Simulation summary

We ran r2SCAN meta-GGA on CHoRu3 (Pm-3m) and found that its incompressibility is 237 GPa.

When RhSiY2 (Amm2) is calculated with r2SCAN meta-GGA, the incompressibility is 90 GPa.

When Al2As2GaP (I-4m2) is calculated with PET-MAD-S 1.6 (machine-learned potential), the incompressibility is 70 GPa.

When B2O8Si2Sr (Pnma) is calculated with r2SCAN meta-GGA, the incompressibility is 98 GPa.

When Ag2FeSnS4 (I-42m) is calculated with r2SCAN meta-GGA, the incompressibility is 61 GPa.

When C2GaInSc4 (P-6m2) is calculated with SevenNet-l3i5 (machine-learned potential), the incompressibility is 85 GPa.

When LaNi2Sn4Sr (Amm2) is calculated with r2SCAN meta-GGA, the incompressibility is 73 GPa.

We ran optB86b-vdW on hexagonal HoMnO3 (P63cm) and found that its incompressibility is 165 GPa.

When La5Ga (C2/m) is calculated with r2SCAN meta-GGA, the incompressibility is 28 GPa.

We ran r2SCAN meta-GGA on AuGa4Pd (P4/mmm) and found that its incompressibility is 95 GPa.

We ran r2SCAN meta-GGA on BaO2Zn (Pnma) and found that its incompressibility is 79 GPa.

As measured, PbMoO4 (I41/a) has a bulk modulus of 64 GPa (scheelite type, high-pressure unit-cell compression). When wulfenite (PbMoO4) (I41/a) is calculated with BLYP, the incompressibility is 60 GPa.